Calculations on CrCo3 in Pm-3m with PBEsol+DMFT yield an electronic specific heat coefficient C_el/T of 19.980 mJ/(mol K²).
With r2SCAN, we obtain for La3Rh2PtIn3 in P-62m an E_hull of 26 meV atom⁻¹, a cohesive energy of the solid of 4.85 eV/atom, a DOS at the Fermi level of 0.55 per eV per atom, a γ_bare of 11.79 mJ/(mol K²), a theoretical density of 9.13 g/cm^3 and an E_form (SOC) of -0.894 eV/atom.
Calculations on Ni2In in Fd-3m with PBEsol+DMFT yield an electronic specific heat coefficient C_el/T of 17.403 mJ/(mol K²).
With PBEsol+DMFT, we obtain for Ti3O in R-3c an electronic specific heat coefficient C_el/T of 5.512 mJ/(mol K²).